HSE06 run on LaAu in P63/mmc finished: unit cell volume (Z = 2) = 122.8 Å³
r²SCAN+rVV10 run on GaBAsP in R3m, rhombohedral finished: unit cell volume (hexagonal axes, 12 atoms) = 201.8 Å³
EAM (force field) run on Fe-Co-Ni compound FeCo3Ni4 in Immm, orthorhombic finished: unit cell volume (Z = 2) = 177.2 Å³
PBE+D3 run on Cu3SbP2Cl2 in Fmm2, orthorhombic finished: unit cell volume (32 atoms) = 653.2 Å³, volume per atom = 20.41 Å³
PBE run on yttrium iron boride (Y2Fe14B) in P42/mnm, tetragonal finished: unit cell volume (68 atoms) = 904.4 Å³
SevenNet-l3i5+D3(BJ) (machine-learned potential) run on BaSrTi2O6 in Amm2 finished: unit cell volume = 251.1 Å³, number of atoms in the cell = 20
BLYP run on zirconium tantalum niobium silicide (ZrTaNbSi6) in P2, monoclinic finished: unit cell volume = 145.5 Å³, number of formula units Z = 1
r²SCAN+rVV10 run on Sc3AlN4 in Pmmm finished: unit cell volume = 84.95 Å³, number of formula units Z = 1
PET-OMAD-S (machine-learned potential) run on S in Pm-3m finished: unit cell volume (1 atom) = 16.24 Å³
r²SCAN+rVV10 run on HfTiSe4 in C2/c finished: unit cell volume = 568.4 Å³, number of formula units Z = 4
r²SCAN+rVV10 run on rock-salt ScAs in Fm-3m finished: unit cell volume = 162.5 Å³, number of formula units Z = 4, volume per atom = 20.31 Å³
MACE-MPA-0 (machine-learned potential) run on Sc2InS in R3m finished: unit cell volume (hexagonal axes) = 253.6 Å³, number of formula units Z = 3
PET-OMAD-S (machine-learned potential) run on HfS2 in Fd-3m finished: unit cell volume = 1061 Å³, number of formula units Z = 16, volume per atom = 22.10 Å³
r²SCAN+U run on vanadium oxide (VO2) in Pbca, orthorhombic finished: unit cell volume = 246.2 Å³, number of formula units Z = 8
PBEsol run on hafnium tungsten carbide (HfWC) in P3m1, trigonal finished: unit cell volume (3 atoms) = 41.45 Å³, volume per atom = 13.82 Å³
MACE-MPA-0+D3(BJ) (machine-learned potential) run on potassium sulfide (K2S) in P42/mnm, tetragonal finished: unit cell volume = 236.8 Å³, number of atoms in the cell = 6, volume per atom = 39.47 Å³
HSE06 run on PbAlO3 in Pm-3m finished: unit cell volume (5 atoms) = 52.36 Å³
r²SCAN+rVV10 run on barium zinc bismuth fluoride (BaZnBiF) in P4/nmm, tetragonal finished: unit cell volume = 196.5 Å³, number of atoms in the cell = 8
r2SCAN run on KHfO(AsO4) in Pna21, orthorhombic finished: unit cell volume = 1043 Å³, number of atoms in the cell = 64
SevenNet-0 (machine-learned potential) run on lanthanum aluminum oxide (LaAlO3) in P3m1, trigonal finished: unit cell volume (5 atoms) = 70.60 Å³
r²SCAN+rVV10 run on La4As3Se in I4/mmm, tetragonal finished: unit cell volume = 464.8 Å³, number of atoms in the cell = 16
PBEsol run on potassium strontium phosphide (KSrP) in F-43m, cubic finished: unit cell volume = 394.8 Å³, number of atoms in the cell = 12
r2SCAN run on Ba-Pt-Pb compound BaPtPb3 in I4mm, tetragonal finished: unit cell volume = 300.4 Å³, number of formula units Z = 2, volume per atom = 30.04 Å³
PBEsol run on ZrCd2 in I41/amd finished: unit cell volume = 495.0 Å³, number of formula units Z = 8
SevenNet-0 (machine-learned potential) run on W-Ni compound WNi3 in P63/mmc, hexagonal finished: unit cell volume = 95.10 Å³, number of formula units Z = 2
r²SCAN+U run on ruthenium vanadium oxide (Ru2VO5) in P-1, triclinic finished: unit cell volume = 365.8 Å³, number of atoms in the cell = 32
r2SCAN run on Mg2SiS4 in P-3m1 finished: unit cell volume (14 atoms) = 278.3 Å³, volume per atom = 19.88 Å³
optB88-vdW run on silver zinc iodide (Ag2ZnI4) in P-42m, tetragonal finished: unit cell volume (Z = 1) = 258.5 Å³
r²SCAN+rVV10 run on lanthanum indium iodide (La2InI2) in P-3m1, trigonal finished: unit cell volume = 194.4 Å³, number of formula units Z = 1, volume per atom = 38.88 Å³
r2SCAN run on titanium zinc gallium arsenide (TiZnGa14As16) in R3m, rhombohedral finished: unit cell volume (hexagonal axes, Z = 3) = 2195 Å³
AM05 run on calcium iridium zinc silicide (Ca2Ir4ZnSi3) in P-4m2, tetragonal finished: unit cell volume (Z = 1) = 166.6 Å³, volume per atom = 16.66 Å³
LAK run on hexagonal Na3P in P63/mmc, hexagonal finished: unit cell volume = 179.4 Å³, number of atoms in the cell = 8, volume per atom = 22.43 Å³